Compound, Symmetry, Functional, Remark, Result
HgZn5S4Se2, #8, Stillinger-Weber (force field), -, volume of the unit cell 522.0 Å³; number of formula units Z 2; volume per atom 21.75 Å³
AgGaGeTe4, #82, r²SCAN+rVV10, -, cell volume 430.8 Å³; number of formula units Z 2; volume per atom 30.77 Å³
AuSn2, #139, PBE, -, unit cell volume (Z = 2) 148.5 Å³; volume per atom 24.75 Å³
MgBeHg2Te4, #156, r²SCAN0, -, unit cell volume (8 atoms) 249.8 Å³; volume per atom 31.23 Å³
BaCdO2, #152, PBEsol, -, conventional cell volume 230.0 Å³; number of formula units Z 3
Na3PaO4, #139, HSE06, -, conventional cell volume (Z = 2) 218.6 Å³; volume per atom 13.66 Å³
copper(II) sulfide, #186, r²SCAN+D3(BJ), -, volume of the unit cell 67.51 Å³; number of formula units Z 2
Cd3SiO4F2, #36, HSE06, -, unit cell volume (Z = 4) 509.2 Å³; volume per atom 12.73 Å³
Na3TeH, #221, PET-OMat-S (machine-learned potential), -, cell volume V (Z = 1) 108.1 Å³
MoZr3Nb2N6, #187, PBEsol, -, volume of the unit cell 131.2 Å³; number of formula units Z 1
LiCuO2, P21/m, r²SCAN+U+rVV10, -, unit cell volume 77.60 Å³; number of formula units Z 2
KSc2F7, #65, PBE, -, volume of the unit cell 290.2 Å³; number of formula units Z 2
CoAl2Ge2, C2/m, PBEsol, -, conventional cell volume (20 atoms) 309.1 Å³; volume per atom 15.45 Å³
Ba2InGaO5, #8, PBEsol, -, cell volume V 285.7 Å³; number of atoms in the cell 18
Zn7Se2Te5, #12, PBEsol, -, conventional cell volume 661.2 Å³; number of formula units Z 2
MnFe2Ni3, #10, PET-OMat-S (machine-learned potential), -, volume of the unit cell 68.47 Å³; number of formula units Z 1; volume per atom 11.41 Å³
CuFeOTe, P3m1, CHGNet 0.3.0 (machine-learned potential), not the ground state, unit cell volume (4 atoms) 74.12 Å³; volume per atom 18.53 Å³
CaAu2Sn2, #139, PBEsol, -, unit cell volume (10 atoms) 241.4 Å³
ZrSi2N4, #6, PET-OMAD-S (machine-learned potential), -, cell volume V (14 atoms) 169.5 Å³; volume per atom 12.10 Å³
Hf2Ta2CN, #65, PET-OMAD-S (machine-learned potential), -, unit cell volume (Z = 2) 174.1 Å³
Ca3TlN, Pm-3m, PBE, -, conventional cell volume (Z = 1) 121.1 Å³
Ga3Al2P5, #119, PET-OMat-S (machine-learned potential), -, volume of the conventional unit cell (20 atoms) 417.5 Å³
zirconium disilicide, #11, r2SCAN, -, cell volume V 100.5 Å³; number of formula units Z 2
NbMoAl6, #65, PET-OMAD-S (machine-learned potential), -, cell volume V (48 atoms) 730.1 Å³